{"formula": "Fm-3m titanium nitride (100) contact on I-42m copper zinc germanium sulfide (110)", "xc": "r2SCAN+rVV10 with HSE06 band edges", "remark": "this method failed a lab check: a barrier's change between two metals on one substrate", "electron barrier [eV]": -0.00610, "hole barrier [eV]": 1.67}
{"formula": "ordered Sn0.3Ge0.1Si0.6", "sg": "R3m, rhombohedral", "case": "Al atom occupying a Sn lattice site (AlSn) (site 2 of 3), 1-in-12 replacement", "xc": "r2SCAN+rVV10", "calculated gap between filled and empty levels [eV]": 0.000}
{"formula": "Y4Ti3GeO14", "sg": "R-3m, rhombohedral", "case": "N atom occupying an O lattice site (NO), Wyckoff position 18h (0.14, 0.86, 0.69)", "xc": "r2SCAN with HSE06 band edges", "zero phonon line (electron capture at charge 0) [eV]": 3.04, "mean phonon energy (electron capture at charge 0) [meV]": 60}
{"formula": "HfNi2Si2", "sg": "I4/mmm, tetragonal", "case": "uniaxial [100] strain of +0.75%", "xc": "vdW-DF2", "density of states within about 0.2 eV of the Fermi level [states/eV per atom]": 0.530, "energy relative to the unstrained cell [meV/atom]": 0.313, "uniaxial stress, positive in tension [GPa]": 1.053}
{"formula": "manganese telluride (MnTe)", "sg": "P63mc, hexagonal", "case": "constrained to the CdTe lattice", "xc": "PET-OMat-S (machine-learned potential)", "lowest optical phonon at the zone centre (negative if imaginary) [cm⁻¹]": 38.73}
{"formula": "Pb6LaO7Cl", "sg": "C2/m", "xc": "r²SCAN", "r2SCAN gap without the coupling [eV]": 2.48}
{"formula": "SrNi2Ge2", "sg": "I4/mmm, tetragonal", "xc": "r²SCAN", "interband ε2 (0.5 eV)": 31, "interband ε2 (0.75 eV)": 16, "interband ε2 (1 eV)": 13, "interband ε2 (1.25 eV)": 12, "interband ε2 (1.5 eV)": 12, "interband ε2 (2 eV)": 9.4}
{"formula": "Rb2Zn3PuF12", "sg": "R-3m, rhombohedral", "xc": "HSE", "calculated least direct gap [eV]": 3.36}
{"formula": "Cu2InAlS4", "sg": "I-4, tetragonal", "case": "Si atom occupying an Al lattice site (SiAl), at the chemical potential limit most favorable to the defect", "xc": "r2SCAN with HSE06 band edges", "remark": "further charges may be stable", "formation energy with Fermi level at valence band top (charge +1) [eV]": -0.65, "formation energy with Fermi level at valence band top (charge -1) [eV]": 3.87, "formation energy with Fermi level at valence band top (charge -2) [eV]": 6.43}
{"formula": "TiTa2Te6", "sg": "C2/m, monoclinic", "xc": "r2SCAN+rVV10", "mean Bader basin volume (Ti) [Å³]": 10.9, "mean Bader basin volume (Ta) [Å³]": 15.8, "mean Bader basin volume (Te) [Å³]": 34.6}
{"formula": "TiCoSi", "sg": "Pnma, orthorhombic", "case": "uniaxial [100] strain of +1%", "xc": "vdW-DF3-opt2", "density of states within about 0.4 eV of the Fermi level [states/eV per atom]": 0.758}
{"formula": "Y2NiZn", "sg": "Amm2, orthorhombic", "xc": "SevenNet-l3i5 (machine-learned potential)", "volume [Å³/atom]": 22}